Within r²SCAN+D3(BJ)-ATM, ScZrZn (P4/nmm) is found to have a unit-cell volume (Z = 2) of 121.7 Å³.

AlGaSe2 (Cm) was studied in r²SCAN+D3(BJ), where its unit-cell volume (24 atoms) equals 594.7 Å³ and its volume per atom equals 24.78 Å³.

Within r²SCAN+rVV10, hexagonal SnTe2 (P6_3/mmc, #194) is found to have a unit-cell volume (Z = 2) of 185.4 Å³ and a volume per atom of 30.91 Å³.

cubic TaNbMnFe (F-43m, #216) was studied in r2SCAN meta-GGA, where its unit-cell volume (Z = 4) equals 228.5 Å³ and its volume per atom equals 14.28 Å³.

Sr2Sb2O4BrCl (Pm) was studied in MACE-MPA-0 (machine-learned potential), where its unit-cell volume equals 223.3 Å³ and its number of formula units Z equals 1.

Within r2SCAN meta-GGA, rhombohedral La2CuPdO6 (R-3, #148) is found to have a unit-cell volume (hexagonal axes) of 365.7 Å³ and a number of atoms in the cell of 30.

monoclinic BaAs3 (P2_1/c, #14) was studied in rev-vdW-DF2, where its unit-cell volume (Z = 4) equals 471.9 Å³.

tetragonal V5Ge3 (I4/mcm, #140) was studied in r2SCAN meta-GGA, where its unit-cell volume (Z = 4) equals 443.2 Å³.

rhombohedral Sn4P3 (R-3m, #166) was studied in r²SCAN+rVV10, where its unit-cell volume (hexagonal axes, 21 atoms) equals 481.7 Å³.

LaNiAs (P63/mmc) was studied in r2SCAN meta-GGA, where its unit-cell volume equals 123.2 Å³ and its number of formula units Z equals 2.

cubic Hf3MoCN3 (Pm-3m, #221) was studied in r2SCAN meta-GGA, where its unit-cell volume (8 atoms) equals 92.65 Å³ and its volume per atom equals 11.58 Å³.

Within r2SCAN meta-GGA, orthorhombic K3AuO2 (Ibam, #72) is found to have a unit-cell volume of 489.4 Å³ and a number of atoms in the cell of 24.

monoclinic LiCuSi2B12 (C2/m, #12) was studied in r2SCAN meta-GGA, where its unit-cell volume equals 565.1 Å³ and its number of atoms in the cell equals 64.

4H-InN was studied in r2SCAN meta-GGA, where its unit-cell volume equals 124.8 Å³ and its number of formula units Z equals 4.

Within SevenNet-l3i5 (machine-learned potential), ilmenite-type NiMnO3 is found to have a unit-cell volume (hexagonal axes, 30 atoms) of 298.0 Å³.

Within PET-OMat-S+D3(BJ) (machine-learned potential), monoclinic Sr2Ni3O8 (C2/m, #12) is found to have a unit-cell volume (26 atoms) of 314.7 Å³ and a volume per atom of 12.10 Å³.

Within WC, Na2InAlTe4 (I-4) is found to have a unit-cell volume (16 atoms) of 564.8 Å³.

orthorhombic LaGeH (Cmcm, #63) was studied in r2SCAN meta-GGA, where its unit-cell volume equals 222.6 Å³, its number of atoms in the cell equals 12 and its volume per atom equals 18.55 Å³.

Within r²SCAN+SOC, monoclinic Lu4S4TeSe (C2/m, #12) is found to have a unit-cell volume of 536.9 Å³ and a number of atoms in the cell of 20.

monoclinic Cd5Zn3S8 (Cm, #8) was studied in Stillinger-Weber (force field), where its unit-cell volume equals 730.5 Å³ and its number of formula units Z equals 2.

Within r²SCAN+U, Li2CrNbV2O8 (C2/c) is found to have a unit-cell volume of 596.4 Å³ and a number of formula units Z of 4.

Within r²SCAN+U, orthorhombic CuMg14VO16 (Pmmm, #47) is found to have a unit-cell volume (Z = 1) of 299.8 Å³.

orthorhombic CdSnPAs (I2_12_12_1, #24) was studied in SCAN+rVV10, where its unit-cell volume equals 425.2 Å³ and its number of atoms in the cell equals 16.

Within GGA-PBE, KCaBi (P4/nmm) is found to have a unit-cell volume (6 atoms) of 249.6 Å³.